[DFT (r2SCAN)] Na₃IrH₆ (No. 62): average Bader charge of Na = 0.85 e, average Bader charge of Ir = 0.02 e, average Bader charge of H = -0.43 e
[DFT (r2SCAN)] Ba₂Zn₅Si₃ (No. 99): average Bader charge of Ba = 1.21 e, average Bader charge of Zn = -0.03 e, average Bader charge of Si = -0.75 e
[r2SCAN+rVV10] Cs₆H₄S (No. 63): average Bader charge of Cs = 0.75 e, average Bader charge of H = -0.76 e, average Bader charge of S = -1.47 e
[r2SCAN+rVV10] Cs₂TaBr₂Cl₄ (No. 139): average Bader charge of Cs = 0.87 e, average Bader charge of Ta = 2.22 e, average Bader charge of Br = -0.63 e, average Bader charge of Cl = -0.67 e
[r2SCAN+rVV10] Ca3SbP (C2/m): average Bader charge of Ca = 1.38 e, average Bader charge of Sb = -2.08 e, average Bader charge of P = -2.07 e
[DFT (r2SCAN)] Ba₃HfTi₂O₉ (No. 164): average Bader charge of Ba = 1.57 e, average Bader charge of Hf = 2.65 e, average Bader charge of Ti = 2.34 e, average Bader charge of O = -1.34 e
[DFT (r2SCAN)] Sr3Au2Sn7 (P2/m): average Bader charge of Sr = 1.39 e, average Bader charge of Au = -1.14 e, average Bader charge of Sn = -0.27 e
[DFT (r2SCAN)] SmAuGe (P63mc): average Bader charge of Sm = 1.66 e, average Bader charge of Au = -1.14 e, average Bader charge of Ge = -0.52 e
[r2SCAN+rVV10] La₃MgO (No. 221): average Bader charge of La = 0.71 e, average Bader charge of Mg = -0.64 e, average Bader charge of O = -1.48 e
[DFT (r2SCAN)] AgTeOF₃ (No. 86): average Bader charge of Ag = 0.81 e, average Bader charge of Te = 2.61 e, average Bader charge of O = -1.18 e, average Bader charge of F = -0.75 e
[DFT (r2SCAN)] La₃Mg₂Au₂Si₄ (No. 71): average Bader charge of La = 1.57 e, average Bader charge of Mg = 1.51 e, average Bader charge of Au = -1.40 e, average Bader charge of Si = -1.23 e
[r2SCAN+U] CuZrTiO₅ (No. 19): average Bader charge of Cu = 1.23 e, average Bader charge of Zr = 2.70 e, average Bader charge of Ti = 2.38 e, average Bader charge of O = -1.26 e
[r2SCAN+rVV10] Pb2Sn3Se6 (C2/m): average Bader charge of Pb = 0.91 e, average Bader charge of Sn = 1.08 e, average Bader charge of Se = -0.84 e
[DFT (r2SCAN)] Ga₂SeS₂ (No. 44): average Bader charge of Ga = 1.24 e, average Bader charge of Se = -0.68 e, average Bader charge of S = -0.90 e
[DFT (r2SCAN)] Ba₂Ti₆O₁₁N₂ (No. 8): average Bader charge of Ba = 1.62 e, average Bader charge of Ti = 2.25 e, average Bader charge of O = -1.26 e, average Bader charge of N = -1.47 e
[DFT (r2SCAN)] InIr₂O₆ (No. 11): average Bader charge of In = 2.06 e, average Bader charge of Ir = 1.90 e, average Bader charge of O = -0.98 e
[r2SCAN+rVV10] LiTlSnTe2 (C2/m): average Bader charge of Li = 0.87 e, average Bader charge of Tl = 0.43 e, average Bader charge of Sn = 0.60 e, average Bader charge of Te = -0.95 e
[DFT (r2SCAN)] CoIrGa₂ (No. 225): average Bader charge of Co = 0.05 e, average Bader charge of Ir = -1.36 e, average Bader charge of Ga = 0.65 e
[DFT (r2SCAN)] Zr₆MnAu₂ (No. 189): average Bader charge of Zr = 1.03 e, average Bader charge of Mn = -1.94 e, average Bader charge of Au = -2.12 e
[DFT (r2SCAN)] AuIn (No. 62): average Bader charge of Au = -0.75 e, average Bader charge of In = 0.75 e
[DFT (r2SCAN)] Ba₃Ag₂Zn (No. 123): average Bader charge of Ba = 1.11 e, average Bader charge of Ag = -1.11 e, average Bader charge of Zn = -1.10 e
[DFT (r2SCAN)] BaRhSn (No. 12): average Bader charge of Ba = 1.22 e, average Bader charge of Rh = -0.93 e, average Bader charge of Sn = -0.29 e
[DFT (r2SCAN)] VPt₂Zn (No. 123): average Bader charge of V = 1.23 e, average Bader charge of Pt = -0.90 e, average Bader charge of Zn = 0.57 e
[DFT (r2SCAN)] Y₂PdAl (No. 225): average Bader charge of Y = 1.56 e, average Bader charge of Pd = -1.75 e, average Bader charge of Al = -1.37 e